Within GW (G0W0@r2SCAN), Ag2HgSiSe4 (I-42m) is found to have a spectral weight of the quasiparticle peak at the VBM of 0.71 and a quasiparticle renormalization factor Z at the CBM of 0.74.
Cu2GaBS4 (I-4, #82) was studied in GW (G0W0@r2SCAN), where its spectral weight of the quasiparticle peak at the VBM equals 0.73 and its quasiparticle renormalization factor Z at the CBM equals 0.79.
ZrIrBi (F-43m) was studied in GW (G0W0@r2SCAN), where its spectral weight of the quasiparticle peak at the VBM equals 0.76 and its quasiparticle renormalization factor Z at the CBM equals 0.79.